DFT results

Task: estimate the r2SCAN result for AlGdCO [R3̄m].
Answer: energy above hull 32 meV/atom, cohesive energy 6.26 eV/atom and density 6.39 g/cm³

Task: estimate the r²SCAN+rVV10 result for LiRb₂SbCl₆ [Fm3̄m].
Answer: energy above hull 17 meV/atom, cohesive energy 3.20 eV/atom, density 3.13 g/cm³ and formation energy with spin-orbit coupling -1.804 eV/atom

Q: What does r²SCAN+rVV10 give for KTl2PO4 [Pmn21]?
A: The energy above hull is 56 meV/atom, the cohesive energy is 4.46 eV/atom, the density is 6.01 g/cm³ and the formation energy with spin-orbit coupling is -1.851 eV/atom.

Q: What does r²SCAN+rVV10 give for ordered Cs₀.₅K₁.₅TlBr₃ [C2/m]?
A: The energy above hull is 28 meV/atom, the cohesive energy is 3.05 eV/atom, the density is 4.23 g/cm³ and the formation energy with spin-orbit coupling is -1.592 eV/atom.

Task: estimate the r²SCAN+rVV10 result for Pb2HgCrO6 [P-1].
Answer: energy above hull 0.0 meV/atom, cohesive energy 4.23 eV/atom, density 7.75 g/cm³ and formation energy with spin-orbit coupling -1.395 eV/atom

Q: What does r2SCAN give for monticellite (calcium magnesium orthosilicate) [Pnma]?
A: The energy above hull is 0.0 meV/atom, the cohesive energy is 6.05 eV/atom and the density is 3.06 g/cm³.
Measurements on CaMgSiO4 (Pnma) find a density of 3.15 g/cm³ (monticellite, printed as specific gravity).

Q: What does r2SCAN give for Zr2(PO4)2(SO4) [Pc]?
A: The energy above hull is 0.0 meV/atom, the cohesive energy is 5.95 eV/atom and the density is 3.10 g/cm³.

Q: What does r²SCAN+rVV10 give for BiOS [I4/mmm]?
A: The energy above hull is 81 meV/atom, the cohesive energy is 3.75 eV/atom, the density is 7.64 g/cm³ and the formation energy with spin-orbit coupling is -0.777 eV/atom.

Task: estimate the r²SCAN+rVV10 result for La₃Ge₂S₈I [C2/c].
Answer: energy above hull 0.0 meV/atom, cohesive energy 4.97 eV/atom, density 4.46 g/cm³ and formation energy with spin-orbit coupling -1.620 eV/atom
When La3Ge2S8I (phase not stated) is measured, the density is 4.467 g/cm³ (calculated from X-ray cell).

Task: estimate the r²SCAN+rVV10 result for TlKS [P2₁/m].
Answer: energy above hull 0.0 meV/atom, cohesive energy 3.00 eV/atom, density 4.97 g/cm³ and formation energy with spin-orbit coupling -0.850 eV/atom

Task: estimate the r²SCAN+U result for MnSO4 [C2/c].
Answer: energy above hull 85 meV/atom and density 3.13 g/cm³
When MnSO4 (α, Cmcm) is measured, the density is 3.47 g/cm³ (X-ray density, from lattice constants).

Q: What does r2SCAN give for CrPrO₄Cl [C2/m] (remark: 4f levels left out)?
A: The energy above hull is 0.0 meV/atom and the density is 3.91 g/cm³.

Task: estimate the r2SCAN result for BeCdSe₂ [P4̄m2].
Answer: energy above hull 78 meV/atom, cohesive energy 3.26 eV/atom and density 5.16 g/cm³

Task: estimate the r2SCAN result for TiCu₂F₈ [C2/m].
Answer: energy above hull 47 meV/atom, cohesive energy 4.39 eV/atom and density 4.17 g/cm³

Q: What does r²SCAN+rVV10 give for K2Sn3Br8 [C2/m]?
A: The energy above hull is 57 meV/atom, the cohesive energy is 3.00 eV/atom, the density is 3.70 g/cm³ and the formation energy with spin-orbit coupling is -1.141 eV/atom.

Q: What does r²SCAN+rVV10 give for Re₃CsS₄Br₂ [P2₁/c]?
A: The energy above hull is 0.0 meV/atom, the cohesive energy is 4.96 eV/atom, the density is 6.21 g/cm³ and the formation energy with spin-orbit coupling is -0.928 eV/atom.